At the PBEsol, for the best-conducting or the mean polarisation level, CaNiAl2 [Cmcm] (wavelength: 633, thickness: 10) (remark: above a zero of ε1 at 1.99 eV that is too damped to count) shows an energy of the lowest plasmon for the best-conducting or the mean polarisation of 13.48 eV. According to PBEsol, for the best-conducting or the mean polarisation, MgPdPt3In3 [R-3m, #166] (wavelength: 633, thickness: 10) (remark: above a zero of ε1 at 3.92 eV that is too damped to count) has an energy of the lowest plasmon for the best-conducting or the mean polarisation of 13.57 eV. According to r2SCAN, for the best-conducting or the mean polarisation, OsIrP [F-43m, #216] has an energy of the lowest plasmon for the best-conducting or the mean polarisation of 22.47 eV. According to PBE, for the best-conducting or the mean polarisation, HfMoSi [F-43m, #216] (wavelength: 633, thickness: 10) has an energy of the lowest plasmon for the best-conducting or the mean polarisation of 14.94 eV. At the r2SCAN+rVV10, for the best-conducting or the mean polarisation level, Na4In2PbSn [Pmmm, #47] shows an energy of the lowest plasmon for the best-conducting or the mean polarisation of 11.34 eV. According to r2SCAN+rVV10, for the best-conducting or the mean polarisation, Ti2InN [P63/mmc] has an energy of the lowest plasmon for the best-conducting or the mean polarisation of 14.55 eV. According to r2SCAN+rVV10, for the best-conducting or the mean polarisation, maslovite (BiPtTe) (remark: above a zero of ε1 at 1.02 eV that is too damped to count) has an energy of the lowest plasmon for the best-conducting or the mean polarisation of 17.90 eV. At the r2SCAN, for the best-conducting or the mean polarisation level, MgPdAs [I4/mmm, #139] (remark: above a zero of ε1 at 0.67 eV that is too damped to count) shows an energy of the lowest plasmon for the best-conducting or the mean polarisation of 15.64 eV.